SnTeSe₄ in C2/m by r²SCAN+rVV10 -> conduction-band effective mass at 2° from the normal to the (001) plane 0.27 mₑ, electron effective mass along [010] 0.49 mₑ, electron effective mass along a direction 2° from [100] 0.52 mₑ